We ran vdW-DF-cx on Be3Al2Si6O18 beryl and found that its formation enthalpy is -2.90 eV/atom. Experiment gives it a formation enthalpy of -9007 kJ/mol (beryl, 298 K). When Zr2V3W in R-3m is calculated with HSE06 hybrid DFT, the formation enthalpy is 0.01 eV/atom. We ran r2SCAN+U on K2NaPuF6 in P21/c, no. 14 and found that its formation enthalpy is -3.43 eV/atom. We ran DFT (PBEsol) on CuInSn in P4/nmm and found that its formation enthalpy is -0.03 eV/atom. When Zr2AuZn in I4/mmm, no. 139 is calculated with r2SCAN meta-GGA, the formation enthalpy is -0.40 eV/atom. We ran r2SCAN meta-GGA on ordered In0.8Ga0.2P0.8Sb0.2 in Imm2, no. 44 and found that its formation enthalpy is -0.32 eV/atom. When Mg6Sn5Bi in Immm, no. 71 is calculated with r2SCAN meta-GGA, the formation enthalpy is -0.07 eV/atom. We ran r2SCAN meta-GGA on NiRh in C2/m, no. 12 and found that its formation enthalpy is 0.03 eV/atom. We ran r2SCAN+rVV10 on Ba2MgZrS5 in Cmc21, no. 36 and found that its formation enthalpy is -2.09 eV/atom. When ScSbSe2 in P21/m, no. 11 is calculated with r2SCAN+rVV10, the formation enthalpy is -1.26 eV/atom. When Mn2FeF8 in I-42m, no. 121 is calculated with r2SCAN+U, the formation enthalpy is -2.71 eV/atom. We ran r2SCAN meta-GGA on ordered Hf0.5Zr0.5AuGa in P-6m2, no. 187 and found that its formation enthalpy is -0.62 eV/atom. When Sc3Au4 in I4/mmm is calculated with r2SCAN meta-GGA, the formation enthalpy is -0.78 eV/atom. We ran DFT (PBEsol) on SrMg2Au in Cmcm, no. 63 and found that its formation enthalpy is -0.49 eV/atom. We ran TM on Au8Mg3 in C2/m, no. 12 (remark: doubtful: it includes the strain energy of another functional's geometry) and found that its formation enthalpy is -0.36 eV/atom. When ZnPb4S5 in R-3m, no. 166 is calculated with DFT (PBEsol), the formation enthalpy is -0.51 eV/atom. When Al3P2As in I-4m2 is calculated with SCAN (remark: doubtful: it includes the strain energy of another functional's geometry), the formation enthalpy is -0.70 eV/atom. When Fe8N in I4/mmm, no. 139 is calculated with r2SCAN meta-GGA, the formation enthalpy is -0.06 eV/atom. In the lab, Fe8N (phase not stated) shows a formation enthalpy of -11.286 kJ/mol (298 K). When beta-Mg2P2O7 in C2/m is calculated with TPSS (remark: doubtful: it includes the strain energy of another functional's geometry), the formation enthalpy is -2.57 eV/atom. We ran r2SCAN meta-GGA on ScCr2C2 in Fddd, no. 70 and found that its formation enthalpy is -0.24 eV/atom. We ran r2SCAN meta-GGA on CoCu3Sn4 in P-3m1, no. 164 and found that its formation enthalpy is 0.04 eV/atom. When Y4Al3 in P6/mmm, no. 191 is calculated with r2SCAN meta-GGA, the formation enthalpy is -0.32 eV/atom. When V2Fe in Fddd, no. 70 is calculated with DFT (PBEsol), the formation enthalpy is -0.04 eV/atom. We ran r2SCAN meta-GGA on MgCo6AsP3 in Amm2, no. 38 and found that its formation enthalpy is -0.45 eV/atom.